crystal & symmetry & method & frequency of the strongest IR mode [cm-1] & band strength A of the most intense IR absorption [km/mol] & sum of infrared (IR) band intensities [km/mol] & ωLO,max [cm-1] \\
\hline
O′3-type Na3Co2SbO6 & - & r2SCAN+U and HSE06 & 379 & 1254 & 5353 & 640 \\
tetragonal thallium monosulfide & I4/mcm & r2SCAN+rVV10 and r2SCAN & 197 & 353 & 792 & 274 \\
LaInTeO6 & P312 & r²SCAN & 492 & 1884 & 6789 & 706 \\
Na3BN2 & P21/c & r²SCAN & 1668 & 1070 & 2753 & 1730 \\
K2SiO2(NH2)2 & P21/c & r²SCAN & 750 & 493 & 4209 & 3517 \\
alpha-manganese(II) sulfide & Fm-3m & r2SCAN and HSE06 & 177 & 1000 & 1000 & 318 \\
Ag2CuAuF6 & P-1 & r2SCAN and HSE06 & 480 & 461 & 1928 & 550 \\
Ag2CdSiSe2S2 & Fmm2 & r²SCAN & 468 & 652 & 2173 & 498 \\
As2SO6 & P21212 & r2SCAN+rVV10 and r2SCAN & 644 & 1562 & 7344 & 1304 \\
Ni(BrO4)2·6H2O & P-3 & r2SCAN+rVV10 and HSE06 & 3576 & 2782 & 16205 & 3675 \\
Cs2TcF6 & P-3m1 & r2SCAN and HSE06 & 546 & 1128 & 1969 & 611 \\
BaPtO3 (barium platinate) & P63mc & r²SCAN & 480 & 1283 & 2420 & 628 \\